We ran r²SCAN on VRe2O8 (space group P-3m1) (remark: other calculations of this phase find no net moment) and found that its net moment per formula unit is 3.00 μB.
We ran PBE on PbCrSi (space group #5) (remark: another spin order may be lower) and found that its net moment per formula unit is 2.27 μB.
When BaCuSb2 (space group I4/mmm) is calculated with PBE, the net moment per formula unit is 0.00 μB.
When Be11PtSe12 (space group #53) is calculated with r2SCANh, the net moment per formula unit is 0.00 μB.